Calculated properties

We ran r2SCAN on Ba3ScSb2O9 (space group P-3m1) and found that its energy above hull is 60 meV/atom, its cohesive energy is 5.39 eV/atom, its states at Fermi level is 0.11 per eV per atom, its unenhanced Sommerfeld coefficient is 3.9 mJ/(mol K²), its density is 6.51 g/cm³ and its formation energy with spin-orbit coupling is -2.660 eV/atom.